TiRu₂Pt₂Al₃ (P4mm)
functional: GGA-PBEsol
unit cell volume (Z = 1): 111.7 Å³
volume per atom: 13.96 Å³

cubic CoO (Fm-3m)
functional: rev-vdW-DF2
unit cell volume: 72.16 Å³
number of formula units Z: 4

RuNi (P3m1)
functional: r2SCAN meta-GGA
unit cell volume: 73.18 Å³
number of formula units Z: 3

Heusler HfPd₂Al (Fm-3m)
functional: DFT-LDA
unit cell volume (16 atoms): 250.4 Å³

MgGa2Se4 (Pnnm)
functional: r2SCAN+rVV10
unit cell volume: 350.7 Å³
number of atoms in the cell: 14
volume per atom: 25.05 Å³

ZnSiN2 (R3m)
functional: r2SCAN meta-GGA
unit cell volume (hexagonal axes, 12 atoms): 125.4 Å³

NaNO₃ (R32)
functional: PET-MAD-S 1.6 (machine-learned potential)
unit cell volume (hexagonal axes, Z = 3): 188.1 Å³

Fe₃Pd (P-3m1)
functional: PET-OMat-S (machine-learned potential)
unit cell volume (16 atoms): 191.6 Å³

zincblende CdTe
functional: PBE0
unit cell volume (8 atoms): 283.1 Å³

AlOCl (Pmmn)
functional: r2SCAN meta-GGA
unit cell volume (Z = 2): 91.62 Å³

Be₂P₂S₆ (C2/m)
functional: r2SCAN+rVV10
unit cell volume (Z = 2): 355.8 Å³

FeAlSb (F-43m)
functional: r2SCAN+rVV10
unit cell volume: 217.3 Å³
number of atoms in the cell: 12

EuIr₂Ge₂ (I4/mmm)
functional: r2SCAN meta-GGA
unit cell volume (Z = 2): 183.4 Å³

BaSnS₃ (Pnma)
functional: r2SCAN meta-GGA
unit cell volume: 497.6 Å³
number of atoms in the cell: 20

Cs₂PbCrCl₆ (C2/c)
functional: r2SCAN+U+rVV10
unit cell volume: 1211 Å³
number of atoms in the cell: 40

NaAg2LaP2 (P-3m1)
functional: r2SCAN meta-GGA
unit cell volume: 126.2 Å³
number of formula units Z: 1